{"formula": "rubidium lead trichloride (RbPbCl3)", "sg": "P63/mmc", "xc": "r2SCAN+rVV10", "total magnetic moment per formula unit [μB]": 0.00}
{"formula": "CaMgAs", "sg": "P4/nmm", "xc": "r²SCAN", "total magnetic moment per formula unit [μB]": 1.00}
{"formula": "NiPt2Si6", "sg": "P-3m1", "xc": "r²SCAN", "total magnetic moment per formula unit [μB]": 0.00}
{"formula": "GdNb2N4", "sg": "Cmcm", "xc": "r²SCAN", "total magnetic moment per formula unit [μB]": 6.90}
{"formula": "hexagonal Laves phase ScFe2", "sg": "P63/mmc", "xc": "rVV10", "total magnetic moment per formula unit [μB]": 2.51}
{"formula": "β-arsenic telluride", "xc": "r2SCAN+rVV10", "total magnetic moment per formula unit [μB]": 0.00}
{"formula": "Mg6MnPt5", "sg": "Immm", "xc": "r²SCAN", "total magnetic moment per formula unit [μB]": 3.85}
{"formula": "Ba6Ga2O", "sg": "P21/c", "xc": "r²SCAN", "remark": "the magnetic order is undecided", "total magnetic moment per formula unit [μB]": 1.2}
{"formula": "Lu3NiCo2O9", "sg": "P212121", "xc": "r2SCAN+U", "remark": "the magnetic order is undecided", "total magnetic moment per formula unit [μB]": 0.00}
{"formula": "Zn3GaS4Cl", "sg": "P-4", "xc": "r2SCAN+rVV10", "total magnetic moment per formula unit [μB]": 0.00}
{"formula": "SrCoMoN3", "sg": "Cc", "xc": "r2SCAN+rVV10", "total magnetic moment per formula unit [μB]": 0.00}
{"formula": "LiZnAl6", "sg": "Fm-3m", "xc": "GGA-PBEsol", "total magnetic moment per formula unit [μB]": 0.00}
{"formula": "FePt2Ni", "sg": "Cmmm", "xc": "r²SCAN", "total magnetic moment per formula unit [μB]": 0.00}
{"formula": "AgCrSe2", "sg": "R3m", "xc": "LDA", "remark": "other calculations of this phase find no net moment", "total magnetic moment per formula unit [μB]": 3.0}
{"formula": "β-triniobium octabromide", "xc": "AM05", "remark": "it relaxed far from the starting structure", "total magnetic moment per formula unit [μB]": 0.00}
{"formula": "neptunium trihydride (NpH3)", "sg": "P63/mmc", "xc": "r²SCAN", "total magnetic moment per formula unit [μB]": 0.00}
{"formula": "K2HgSnPo4", "sg": "I-42m", "xc": "r2SCAN+rVV10", "total magnetic moment per formula unit [μB]": 0.00}
{"formula": "NaZn2As2H", "sg": "P3m1", "xc": "r²SCAN", "total magnetic moment per formula unit [μB]": 0.00}
{"formula": "NaPd3SiP", "sg": "Imm2", "xc": "r²SCAN", "total magnetic moment per formula unit [μB]": 0.00}
{"formula": "Ni2TaPO7", "sg": "Cm", "xc": "PBEsol+U", "remark": "not the ground state", "total magnetic moment per formula unit [μB]": 4.00}
{"formula": "K2ReI4Cl2", "sg": "I4/mmm", "xc": "AM05", "remark": "another spin order may be lower", "total magnetic moment per formula unit [μB]": 3.00}
{"formula": "Ag2SrSiS4", "sg": "I-42m", "xc": "r²SCAN", "total magnetic moment per formula unit [μB]": 0.00}
{"formula": "Ba5Pd3Sn2", "sg": "Cmcm", "xc": "r2SCAN+rVV10", "total magnetic moment per formula unit [μB]": 0.00}
{"formula": "Sr2FeN2", "sg": "P-1", "xc": "r²SCAN", "remark": "the magnetic order is undecided", "total magnetic moment per formula unit [μB]": 0.4}
{"formula": "YCrMoO6", "sg": "P-31c", "xc": "r2SCAN+U", "total magnetic moment per formula unit [μB]": 3.00}
{"formula": "RaFe2AsP", "sg": "I4mm", "xc": "GGA-PBE", "total magnetic moment per formula unit [μB]": 0.00}
{"formula": "HfTaMn4", "sg": "P-6m2", "xc": "r²SCAN", "total magnetic moment per formula unit [μB]": 0.00}
{"formula": "Cu2CdSiSe4", "sg": "I-42m", "xc": "r²SCAN", "total magnetic moment per formula unit [μB]": 0.00}
{"formula": "MnNiSn", "sg": "F-43m", "xc": "HSE", "total magnetic moment per formula unit [μB]": 4.04}
{"formula": "L21 NbCo2Al", "xc": "HSE", "total magnetic moment per formula unit [μB]": 2.06}
{"formula": "CsNb2O4", "sg": "Pmm2", "xc": "GGA-PBEsol", "total magnetic moment per formula unit [μB]": 0.00}
{"formula": "LuAuO2", "sg": "R-3m", "xc": "HSE", "total magnetic moment per formula unit [μB]": 0.00}